Simulation summary

MgHg7Te8 [P-4m2] by r²SCAN+rVV10 → ρ 7.35 g/cm³, decomposition energy (negative if stable) 4 meV/atom, cohesive energy 1.96 eV atom⁻¹, N(E_F) 0.00 per eV per atom